First-principles data

Q: What does r2SCAN+U give for NaFeCmWO6 (P21)?
A: The net moment is 0.00 μB per formula unit.